DFT results

Task: estimate the r²SCAN result for NaRa2NpO6 in Fm-3m, No. 225.
Answer: maximum oxygen nuclear quadrupole resonance (NQR) frequency 0.422 MHz

Q: What does r²SCAN give for vacancy-ordered double perovskite Cs2HfBr6 in Fm-3m, No. 225 (remark: without LO-TO splitting)?
A: The maximum zone-center phonon frequency (no LO-TO splitting) is 200 1/cm.

Task: estimate the r²SCAN+rVV10 result for amorphous In41Zn40Hf19 oxide (remark: a learned potential made the glass).
Answer: Cahill-Pohl minimum thermal conductivity at 300 K 0.89 W m⁻¹ K⁻¹, Cahill–Pohl κ_min in the high-temperature limit 0.99 W m⁻¹ K⁻¹, longitudinal sound velocity vl 4.96 km s⁻¹ and transverse sound velocity 2.38 km s⁻¹

Q: What does r²SCAN+U give for Na4Co3PaO8 in C2/m?
A: The volume is 11.6 Å^3/atom.

Q: What does r²SCAN+rVV10 give for AuSbS2 in P-1, No. 2?
A: The me* at 11° from [1−10] is 0.29 m_e, the me* at 10° from [111] is 0.46 m_e and the me* at 13° from [10−1] is 0.69 m_e.

Task: estimate the r²SCAN result for Sr3CaMn2O5S2 in I-4m2, No. 119 (at a temperature of 600 K).
Answer: κph 2.2 W m⁻¹ K⁻¹, lattice thermal conductivity κl in the absence of isotopic disorder 2.2 W m⁻¹ K⁻¹, polycrystalline lattice thermal conductivity (100 nm grain size) 1.9 W m⁻¹ K⁻¹, phononic thermal diffusivity 0.91 mm²/s, volumetric specific heat at constant volume 2.39 MJ/(m³ K) and heat-capacity-weighted anharmonic linewidth (% of frequency) 6.4

Q: What does PBEsol give for Hf2TiN2 in R-3m, No. 166 (shear strain of +2.25% between the [0001] and [1-100] directions)?
A: The energy relative to the unstrained structure is 2.213 meV atom⁻¹ and the τ is 2.285 GPa.

Q: What does r²SCAN+U give for NaTiCl2F2 in C2/c, No. 15?
A: The largest sphere-integrated spin magnetic moment is 0.66 Bohr magnetons, the splitting between spin-up and spin-down bands averaged over the top 1 eV of filled states is 0.019 eV, the average spin splitting in the lowest 1 eV of unoccupied states is 0.032 eV and the stabilization energy of the best altermagnetic state over the best competing magnetic state is 0.0 meV per magnetic atom.

Task: estimate the r²SCAN result for a (101)-oriented surface of Ca2NiN2 in I4/mmm, No. 139 (outermost layer Ca, subsurface N, from the bulk band edges).
Answer: CBM depth below vacuum 1.46 eV

Task: estimate the r²SCAN result for Ag2ZnSiO4 in I-4, No. 82.
Answer: Si–O nearest-neighbor distance 1.64 Å, Zn–O nearest-neighbor distance 1.95 Å and Ag–O nearest-neighbor distance 2.36 Å

Q: What does r²SCAN+SOC give for TaCoGe in Pnma, No. 62 (remark: The undoped crystal's own electrons and holes change the coefficient by 10 μV/K or more up to 10²¹ per cm³ at 300 K, up to 10²¹ at 600 K and up to 10²¹ at 900 K, and the second set's often at heavier doping and lower temperature too. Those values, of which some even have their sign reversed, hang on the overlap, and on giving electrons and holes the same relaxation time. HSE06 gives these bands no gap)?
A: The 300 K intrinsic carrier concentration is 4.7e+20 per cm³, the 600 K intrinsic carrier concentration is 7.3e+20 per cm³ and the 900 K intrinsic carrier concentration is 1.2e+21 per cm³.

Task: estimate the r²SCAN result for V5MnRu2 in I4/mmm.
Answer: volume 13.0 Å^3/atom

Q: What does r²SCAN+U give for NaCrF4 in P21/c, No. 14 (at a temperature of 300 K)?
A: The lattice contribution to the thermal conductivity parallel to a is 1.4 W m⁻¹ K⁻¹, the b-axis lattice thermal conductivity is 2.0 W m⁻¹ K⁻¹ and the lattice thermal conductivity along [001] is 2.8 W m⁻¹ K⁻¹.

Q: What does r²SCAN+rVV10 give for the Pt_Te + Te_Pt antisite pair in 1T-PtTe2 (charge: 0)?
A: The antisite pair formation energy (nearby sites) is 2.44 eV.

Task: estimate the r²SCAN result for La2Pd4BiAs3 in P-4m2, No. 115.
Answer: magnitude of CQ(Bi) 544 MHz and maximum bismuth nuclear quadrupole resonance (NQR) frequency 90.7 MHz

Q: What does r²SCAN give for a (001)-oriented surface of Yb2Ge in Pnma, No. 62 (outermost layer Yb, subsurface Ge)?
A: The surface energy per unit area is 1.17 J/m².

Task: estimate the LDA result for CrN2 in P-6m2.
Answer: computed Eg^dir 0.943 eV

Q: What does r²SCAN give for La6Pt5 in C2/m, No. 12?
A: The fraction of daylight transmitted by a 10-nm-thick film is 44 %, the bandwidth of hyperbolic dispersion is 0.00 eV and the interband ε2 averaged over 800–2500 nm is 34.

Q: What does r²SCAN give for Be15VO16 in P1, No. 1 (remark: the magnetic order is undecided)?
A: The total magnetic moment per atom is 0.09 μB/atom.

Task: estimate the HSE06 result for In2NAs in P3m1, No. 156 (+3% equibiaxial strain in (10-10), other strain components zero).
Answer: computed E_gap 0.00 eV

Q: What does r²SCAN give for Sc5Ru6Sn in Cmmm, No. 65?
A: The average QTAIM charge of Sc is 1.50 e, the average QTAIM charge of Ru is -1.30 e and the average QTAIM charge of Sn is 0.29 e.

Task: estimate the HSE06+SOC result for Ag6SbAsS6 in R3, No. 146.
Answer: 900 K intrinsic carrier concentration 1e+15 per cm³

Q: What does r²SCAN+rVV10 with HSE06 band edges give for SrSnO3 (010) (Pnma) on a BN (100) (F-43m) substrate?
A: The barrier height for holes going from SrSnO3 to BN is -1.59 eV and the barrier height for electrons going from BN to SrSnO3 is -3.81 eV.

Task: estimate the r²SCAN result for SrNiAuP in P4/nmm.
Answer: average Bader volume of Sr 18.7 Å³, average Bader volume of Ni 12.1 Å³, average Bader volume of Au 26.4 Å³ and average Bader volume of P 22.8 Å³

Task: estimate the Boltzmann equation in PET-MAD, on a structure that the potential relaxed and DFT didn't, with K's mass set to 204.4 result for K2BiSc5Te10 in C2/m (temperature: 300, mass of: K, mass: 204.4).
Answer: mean phonon thermal conductivity at 300 K from ML-potential Boltzmann transport with mass substitution on one element 0.74 W m⁻¹ K⁻¹, lattice thermal conductivity along the most conductive direction at 300 K from the Boltzmann transport equation (machine-learned potential, atomic mass of one element changed) 1.18 W m⁻¹ K⁻¹, lowest directional κL at 300 K from the phonon Boltzmann transport equation using a machine-learning interatomic potential, with one element's mass modified 0.38 W m⁻¹ K⁻¹, lattice thermal conductivity anisotropy ratio κ_max/κ_min at 300 K (BTE, machine-learned potential, one element's mass changed) 3.08, average κL at 300 K without isotope scattering (MLIP, BTE, one element's mass altered) 0.75 W m⁻¹ K⁻¹ and average phonon linewidth-to-frequency ratio at 300 K from the Boltzmann transport equation using a machine-learned potential with the mass of one element altered 3.12 %

Task: estimate the r²SCAN result for MgHf2CoIr2Al2 in P-4m2, No. 115.
Answer: total magnetic moment per atom 0.00 μB/atom

Task: estimate the r²SCAN result for AgAu5In2 in Pbam, No. 55.
Answer: intensity reflection coefficient at 450 nm 64 %, intensity reflection coefficient at 550 nm 75 %, intensity reflection coefficient at 633 nm 77 % and intensity reflection coefficient at 650 nm 77 %

Task: estimate the PBEsol result for TlCdF3 in Pm-3m, No. 221 (remark: doubtful: two programs disagree under PBEsol).
Answer: heat of formation -1.97 eV atom⁻¹

Q: What does HSE06 give for CsLiMnCl4 in P21/m?
A: The computed smallest direct gap is 5.48 eV.

Task: estimate the LDA result for Al2GeS in I-42d, No. 122 (-0.5% biaxial strain parallel to (110)).
Answer: energy relative to the unstrained structure 0.484 meV atom⁻¹ and half-trace of the in-plane stress tensor (compression negative) -0.734 GPa

Q: What does r²SCAN give for CrNi14Zn in P4/mmm, No. 123?
A: The number of 3d electrons per chromium atom in filled states is 5.1, the barycentre of the filled part of the Cr 3d band referenced to the Fermi energy is -2.63 eV, the number of 3d electrons per nickel atom in filled states is 8.8, the barycentre of the filled part of the Ni 3d band referenced to the Fermi energy is -2.24 eV, the number of 3d electrons per zinc atom in filled states is 10 and the barycentre of the filled part of the Zn 3d band referenced to the Fermi energy is -7.36 eV.

Q: What does r²SCAN give for a (310)-oriented surface of V5Ge2B in I4/mcm, No. 140?
A: The surface energy per unit area is 2.43 J/m².